Simulation summary

compound	symmetry	system	functional	remark	result
kermesite (antimony oxysulfide)	-	holes in the valence band	r2SCAN with spin–orbit coupling	-	S (300 K, doping 1e+18 cm⁻³) 566 μV K⁻¹; S (300 K, doping 1e+19 cm⁻³) 368 μV K⁻¹; S (300 K, doping 1e+20 cm⁻³) 175 μV K⁻¹; S (300 K, doping 1e+21 cm⁻³) 28 μV K⁻¹
CoAu<sub>3</sub>Al<sub>6</sub>	P3m1	-	r2SCAN meta-GGA	metallic, and in good metals electrons carry most of the heat	bulk modulus divided by modulus of rigidity 2.31; longitudinal elastic wave velocity (v<sub>l</sub>) 4.95 km/s; shear-wave speed c<sub>s</sub> 2.59 km/s; Debye velocity 2.90 km/s; Debye temperature (Θ<sub>D</sub>) 341 K; minimum lattice thermal conductivity 0.88 W/(m·K)
Ag<sub>2</sub>SnGeCl<sub>6</sub>	R3	-	SevenNet-0 (machine-learned potential)	-	heat of formation -0.81 eV/atom
BaPd4Bi2	P42/mnm	In substituting for Bi, 1 in 8	r2SCAN meta-GGA	-	substitution energy E<sub>sub</sub> -0.23 eV
Na4BaAs2	R-3m	-	DFT (PBEsol)	-	harmonic average of the effective mass of holes over crystal directions 0.612 m_0; Voigt–Reuss–Hill shear modulus 17.67 GPa; E<sub>Hill</sub> 43.82 GPa; single-crystal elastic constant C11 59.63 GPa; single-crystal elastic constant C12 19.64 GPa
La2PtBr2	R-3m	-	HSE06 hybrid DFT	-	computed bandgap 0.00 eV
Ti<sub>3</sub>Fe<sub>2</sub>Pd	P4/mmm	-	HSE06 hybrid DFT	-	computed bandgap 0.00 eV
orthorhombic Rb2NaScSb2	Ibam	-	r2SCAN+rVV10	-	shear modulus 10.7 GPa; Young's modulus 27.5 GPa; Poisson's coefficient ν 0.29; crystallographic density D<sub>x</sub> 3.68 g cm⁻³; bulk modulus 21.6 GPa; universal anisotropy 0.93